Computed values

Within DFT-r2SCAN, LiRa2ReO6 (space group Fm-3m) is found to have an energy above hull of 0.0 meV/atom, a cohesive energy of 5.42 eV/atom, a density of 8.64 g/cm³ and a formation energy with spin-orbit coupling of -2.508 eV/atom. TiNi4Au (space group F-43m, no. 216) was studied in DFT-r2SCAN, where its calculated band gap with spin-orbit coupling equals 0.00 eV.